Calculated properties

CaGaF6 (Fm-3m) was studied in r²SCAN, where its net magnetic moment equals 1.00 μB per formula unit.
Within r²SCAN, tetragonal LaMnFeGe2 (I-4m2, no. 119) (remark: other calculations of this phase find no net moment) is found to have a magnetic moment of 6.50 μB per formula unit.
Within r²SCAN, Sr2CuN2 (I4/mmm) (remark: the magnetic order is undecided) is found to have a total magnetic moment per formula unit of 0.00 μB.
rhombohedral Sr2TeS (R-3m, no. 166) was studied in r2SCANh, where its total magnetic moment per formula unit equals 0.00 μB.